Computed values

| crystal | space group | method | unit cell volume (20 atoms) [Å³] | volume per atom [Å³] |
|---|---|---|---|---|
| Ni2OCl2 | I41/amd | PBEsol | 319.9 | 15.99 |